Task: estimate the DFT-r2SCAN result for Ti₈CrBi₂ (Immm).
Answer: unsigned on-site spin magnetic moment (Cr, w/ SOC) 0.42 Bohr magnetons

Task: estimate the r2SCAN+U result for PbMn₂O₆ (P-31m).
Answer: unsigned on-site spin magnetic moment (Mn, w/ SOC) 2.55 Bohr magnetons

Task: estimate the r2SCAN+rVV10 result for BaYbMnSe₃ (Cmcm).
Answer: unsigned on-site spin magnetic moment (Mn, w/ SOC) 4.04 Bohr magnetons

Task: estimate the DFT-r2SCAN result for Ta2MnFe5B2 (P4/mbm).
Answer: unsigned on-site spin magnetic moment (Mn, w/ SOC) 2.73 Bohr magnetons

Task: estimate the r2SCAN+U result for Mn₂Sn(PO₄)₃ (R-3c).
Answer: unsigned on-site spin magnetic moment (Mn, w/ SOC) 3.78 Bohr magnetons and total spin mag. moment incl. SO coupling 9.00 μB per formula unit

Q: What does DFT-r2SCAN give for K₂NpHfO₆ (Fm-3m)?
A: The unsigned on-site spin magnetic moment (Np, w/ SOC) is 0.94 Bohr magnetons.

Task: estimate the DFT-r2SCAN result for La₂ScSn (P4/mmm).
Answer: unsigned on-site spin magnetic moment (Sc, w/ SOC) 0.51 Bohr magnetons

Task: estimate the r2SCAN+rVV10 result for CsCeHg2Br8 (P-1).
Answer: unsigned on-site spin magnetic moment (Ce, w/ SOC) 1.00 Bohr magnetons and total spin mag. moment incl. SO coupling 0.99 μB per formula unit

Q: What does DFT-r2SCAN give for WCr₈ (I4/mmm)?
A: The unsigned on-site spin magnetic moment (W, w/ SOC) is 0.83 Bohr magnetons.

Q: What does DFT-r2SCAN give for BaSr₃Np₂N₆ (C2/m)?
A: The unsigned on-site spin magnetic moment (Np, w/ SOC) is 1.58 Bohr magnetons.

Task: estimate the DFT-r2SCAN result for CrPd₅Au₆ (Immm).
Answer: unsigned on-site spin magnetic moment (Cr, w/ SOC) 3.67 Bohr magnetons

Q: What does DFT-r2SCAN give for RbTl2Cu2F7 (I4/mmm)?
A: The unsigned on-site spin magnetic moment (Cu, w/ SOC) is 0.74 Bohr magnetons.

Q: What does DFT-r2SCAN give for TaMo₃Fe₈ (P3m1)?
A: The unsigned on-site spin magnetic moment (Ta, w/ SOC) is 0.24 Bohr magnetons, the unsigned on-site spin magnetic moment (Fe, w/ SOC) is 2.66 Bohr magnetons and the total spin mag. moment incl. SO coupling is 20.84 μB per formula unit.

Q: What does DFT-r2SCAN give for Rh₂Pt₆Zn (C2/m)?
A: The unsigned on-site spin magnetic moment (Rh, w/ SOC) is 0.59 Bohr magnetons, the unsigned on-site spin magnetic moment (Pt, w/ SOC) is 0.17 Bohr magnetons and the total spin mag. moment incl. SO coupling is 2.12 μB per formula unit.

Task: estimate the DFT-r2SCAN result for WFe₁₄Si (Cmmm).
Answer: unsigned on-site spin magnetic moment (W, w/ SOC) 0.53 Bohr magnetons and total spin mag. moment incl. SO coupling 34.37 μB per formula unit

Q: What does DFT-r2SCAN give for CaHgF₅ (C2/c)?
A: The unsigned on-site spin magnetic moment (Hg, w/ SOC) is 0.33 Bohr magnetons and the unsigned on-site spin magnetic moment (F, w/ SOC) is 0.11 Bohr magnetons.

Q: What does r2SCAN+rVV10 give for CsGd2Ag3Te5 (Cmcm)?
A: The unsigned on-site spin magnetic moment (Gd, w/ SOC) is 6.99 Bohr magnetons.

Q: What does r2SCAN+rVV10 give for RbCaNpBr₆ (P-31c)?
A: The unsigned on-site spin magnetic moment (Np, w/ SOC) is 3.64 Bohr magnetons and the total spin mag. moment incl. SO coupling is 3.88 μB per formula unit.

Q: What does r2SCAN+rVV10 give for RbLiOsBr₆ (P312)?
A: The unsigned on-site spin magnetic moment (Os, w/ SOC) is 1.14 Bohr magnetons.

Q: What does r2SCAN+rVV10 give for YMnInTe₃ (Cmcm)?
A: The unsigned on-site spin magnetic moment (Mn, w/ SOC) is 4.22 Bohr magnetons.

Q: What does r2SCAN+U give for CsInNpF₆ (P312)?
A: The unsigned on-site spin magnetic moment (Np, w/ SOC) is 2.46 Bohr magnetons and the total spin mag. moment incl. SO coupling is 2.87 μB per formula unit.

Q: What does r2SCAN+U give for Ca₄Ni₅Te₃O₁₈ (C2/c)?
A: The unsigned on-site spin magnetic moment (Ni, w/ SOC) is 1.67 Bohr magnetons.

Task: estimate the DFT-r2SCAN result for RbPuF₆ (R-3).
Answer: unsigned on-site spin magnetic moment (Pu, w/ SOC) 2.49 Bohr magnetons and total spin mag. moment incl. SO coupling 2.84 μB per formula unit

Q: What does DFT-r2SCAN give for CrAu₆In (P4/mmm)?
A: The unsigned on-site spin magnetic moment (Cr, w/ SOC) is 3.86 Bohr magnetons.

Task: estimate the r2SCAN+rVV10 result for Tl₂ReI₂Br₄ (C2/m).
Answer: unsigned on-site spin magnetic moment (Re, w/ SOC) 1.86 Bohr magnetons

Task: estimate the r2SCAN+U+rVV10 result for PbCdMn₂Br₈ (P2/m).
Answer: unsigned on-site spin magnetic moment (Mn, w/ SOC) 4.57 Bohr magnetons

Task: estimate the r2SCAN+rVV10 result for Tl2SrUS4 (P2/m).
Answer: unsigned on-site spin magnetic moment (U, w/ SOC) 1.79 Bohr magnetons

Q: What does DFT-r2SCAN give for Fr₂NaCaF₆ (Fm-3m)?
A: The unsigned on-site spin magnetic moment (F, w/ SOC) is 0.10 Bohr magnetons and the total spin mag. moment incl. SO coupling is 0.73 μB per formula unit.

Q: What does r2SCAN+U give for K₂UI₂Br₄ (C2/m)?
A: The unsigned on-site spin magnetic moment (U, w/ SOC) is 1.86 Bohr magnetons.

Q: What does DFT-r2SCAN give for KSrOsO₄ (I4mm)?
A: The unsigned on-site spin magnetic moment (Os, w/ SOC) is 1.07 Bohr magnetons.

Task: estimate the DFT-r2SCAN result for La3NpO6Cl3 (P63/m).
Answer: unsigned on-site spin magnetic moment (Np, w/ SOC) 0.95 Bohr magnetons

Task: estimate the r2SCAN+rVV10 result for MnAl₂Te₄ (P-42m).
Answer: unsigned on-site spin magnetic moment (Mn, w/ SOC) 4.35 Bohr magnetons